Computed values

Compound; Symmetry; Functional; Result
WMo2Hf3N6; R32; PET-MAD-S 1.6 (machine-learned potential); "unit-cell volume (hexagonal axes) 452.2 Å³; number of formula units Z 3; volume per atom 12.56 Å³"
Ti2Te5S; Pm; rVV10; "conventional cell volume 215.2 Å³; number of atoms in the cell 8"